Simulation summary

[r2SCAN meta-GGA] YNi2Zn5 in Immm: cell volume per atom = 15.4 Å^3/atom
[DFT (PBEsol)] hexagonal CaY2Ag6 intermetallic in No. 191, neutral antisite Y on the Ag sublattice (Y_{Ag}), 27-atom host supercell, chemical potentials taken from the elemental phases: formation energy E_f = 0.92 eV
[GW (G₀W₀@r2SCAN)] alpha-V2O5 in No. 59: computed largest eigenvalue gap in the neighborhood of the Fermi level = 3.522 eV, computed E_gap (HOMO-LUMO) = 3.522 eV [experiment: band gap 2.17 eV (n-type, bulk oxide)]
[r2SCAN+rVV10] Sc5Co2Bi in P4/mmm: maximum local magnetic moment = 1.36 μ_B, J_s = 0.22 T, Fermi-level spin polarization magnitude = 42 %, energy gain of the FM state over the most stable alternative spin configuration = 29 meV per magnetic atom
[r2SCAN with HSE06 band edges] monoclinic Sn(SO3)2 in No. 14, N-on-O substitution (N_{O}), reduced coordinates (0.37, 0.65, 0.58), position 4e: no. of unpaired e⁻ (charge +1) = 0.00, no. of unpaired e⁻ (charge 0) = 1, no. of unpaired e⁻ (charge -1) = 0.00
[r2SCAN meta-GGA] tetragonal Zr2CuAl8 intermetallic in No. 123: absorption cross section per unit volume of a small sphere in water from 400 to 700 nm = 13 μm²/μm³, absorption cross section per unit volume of a small sphere in water from 700 to 1350 nm = 5.0 μm²/μm³
[r2SCAN+rVV10] hexagonal barium molybdenum nitride Ba3MoN3(0001) slab in No. 176, top layer Ba3MoN3, then Ba3MoN3: outward relaxation of surface Ba atoms relative to the slab center = -0.03 Å, outward relaxation of surface Mo atoms relative to the slab center = -0.03 Å, outward relaxation of surface N atoms relative to the slab center = -0.14 Å
[rVV10] rhombohedral In2Sb2S3Se3 in No. 160, +1% biaxial strain parallel to (0001): min. optical phonon freq. at Γ (imag. as negative) = 19.63 cm-1
[r2SCAN+SOC] BaMg2O3 in Immm, electrons: peak thermoelectric power factor per relaxation time at 300 K for a thermopower magnitude of 100 μV/K or more = 3.5 ×10¹⁰ W/(m K² s), peak thermoelectric power factor per relaxation time at 600 K for a thermopower magnitude of 100 μV/K or more = 11 ×10¹⁰ W/(m K² s)
[r2SCAN meta-GGA] Zr4SnC2S in P-6m2 (remark: metallic, and in good metals electrons carry most of the heat): K/μ = 1.52, longitudinal sound velocity = 6.51 km s⁻¹, transverse sound velocity = 3.85 km s⁻¹, average elastic wave velocity v_m = 4.27 km s⁻¹, T_D = 496 K, minimal lattice thermal conductivity (k_min) = 1.2 W/mK
[DFT (PBEsol)] trigonal GePb2Te3 in No. 164: cell volume per atom = 30.7 Å^3/atom
[r2SCAN+rVV10] Rb2PaCl7 in C2/c: EFG V_zz (Rb) = -2.36 ×10²¹ V/m², η_Q(Rb) = 0.65, modulus of the rubidium nuclear quadrupole coupling e²Qq/h = 7.63 MHz, maximum rubidium nuclear quadrupole resonance (NQR) frequency = 4.08 MHz, EFG V_zz (Pa) = -23.7 ×10²¹ V/m², η_Q(Pa) = 0.55
[HSE06 hybrid DFT] monoclinic cesium beryllium oxide Cs2BeO2 in No. 14: computed direct band gap = 4.18 eV, computed energy gap including spin-orbit interaction = 4.12 eV
[r2SCAN meta-GGA] tetragonal CaRh2Al9 intermetallic in No. 141: absorptive part of the interband relative permittivity at 3 eV = 16, absorptive part of the interband relative permittivity at 5 eV = 9.2
[GW (G₀W₀@r2SCAN)] YF3 in P63/m: computed electronic band gap = 12.56 eV
[r2SCAN+U] monoclinic K3Cr(PO4)2 in No. 12: maximum spin moment within an atomic sphere = 2.46 μ_B
[r2SCAN meta-GGA] monoclinic zirconium iron germanide Zr2FeGe in No. 11: EFG V_zz (Fe) = 5.16 ×10²¹ V/m², η_Q(Fe) = 0.09, EFG V_zz (Ge) = 5.91 ×10²¹ V/m², η_Q(Ge) = 0.28, modulus of the germanium nuclear quadrupole coupling e²Qq/h = 28.0 MHz, maximum germanium nuclear quadrupole resonance (NQR) frequency = 4.64 MHz
[DFT (PBEsol)] anatase (TiO2), uniaxially strained by +1.5% along [100], zero transverse strain: min. optical phonon freq. at Γ (imag. as negative) = 102.7 cm-1, average electronic part of the relative permittivity = 6.684, n_∞ (orientational average) = 2.585 [experiment: unstrained TiO2 (anatase, I41/amd): electronic permittivity 6.25 (single crystal, from square of refractive index), refractive index 2.554 (at 589 nm)]
[r2SCAN meta-GGA] tetragonal BaPdAuSn2 intermetallic in No. 129: calculated density = 8.90 g/cc
[r2SCAN+rVV10] SrYCuTe2S in Cmcm: EFG V_zz (Cu) = -0.67 ×10²¹ V/m², η_Q(Cu) = 0.41, modulus of the copper nuclear quadrupole coupling e²Qq/h = 3.56 MHz, maximum copper nuclear quadrupole resonance (NQR) frequency = 1.83 MHz, EFG V_zz (Te) = 12.9 ×10²¹ V/m², η_Q(Te) = 0.43
[r2SCAN meta-GGA] AlHfBO5 in P21/c: cell volume per atom = 10.4 Å^3/atom
[r2SCAN+rVV10 shifted to the HSE06 gap] C6H12BNO6 in C2221: static refractive index n(0) = 1.54, electronic dielectric constant = 2.37, refractive index at a wavelength of 589 nm = 1.55, birefringence in the long-wavelength limit = 0.083, optical anisotropy Δn (589 nm) = 0.087, Abbe number = 69
[r2SCAN meta-GGA] rhombohedral NaIF6 in No. 148: in-plane (ab) electron effective mass = 4.3 m0, electron m* (∥ c) = 3.4 m0
[r2SCAN+rVV10] orthorhombic C15H14F2N2O in No. 18: 2p-projected electron count per C site in the occupied bands = 2.7, occupied C 2p band center relative to the valence band maximum = -4.80 eV, 1s-projected electron count per H site in the occupied bands = 0.7, occupied H 1s band center relative to the valence band maximum = -5.83 eV, 2p-projected electron count per O site in the occupied bands = 4.8, occupied O 2p band center relative to the valence band maximum = -2.82 eV